First-principles data

1. tetragonal Cs2CaF4 (I4/mmm, No. 139): SevenNet-l3i5 (machine-learned potential) unit cell volume 312.2 Å³, number of formula units Z 2
2. triclinic Bi3W2AsO12 (P1, No. 1): DFT-r2SCAN unit cell volume 250.4 Å³, number of atoms in the cell 18
3. monoclinic FeCo2Pt (Cm, No. 8): DFT-PBE cell volume V 300.1 Å³, number of formula units Z 6
4. Cu3Au-type Ni3Mn: SCAN volume of the conventional unit cell (4 atoms) 44.02 Å³, volume per atom 11.01 Å³
5. YGaO3 (R-3c): BLYP unit cell volume (hexagonal axes, Z = 6) 357.0 Å³
6. tetragonal Sc3Ir2Tl (P4/mmm, No. 123): HISS cell volume (Z = 1) 113.0 Å³, volume per atom 18.83 Å³
7. hexagonal SrNbB4 (P6/mmm, No. 191): DFT-r2SCAN unit-cell volume 67.14 Å³, number of formula units Z 1
8. wurtzite MgSe (P6_3mc, No. 186): DFT-PBE volume of the conventional unit cell 107.7 Å³, number of formula units Z 2, volume per atom 26.93 Å³
9. hexagonal BaIn2 (P6_3/mmc, No. 194): DFT-r2SCAN volume of the conventional unit cell (6 atoms) 199.1 Å³
10. YbNi (Pnma): DFT-r2SCAN unit cell volume (8 atoms) 157.4 Å³
11. trigonal NaLiCuF6 (P-31m, No. 162): DFT-PBEsol cell volume V 219.7 Å³, number of atoms in the cell 18, volume per atom 12.20 Å³
12. LiAlN (P-3m1): DFT-r2SCAN unit cell volume (Z = 2) 61.74 Å³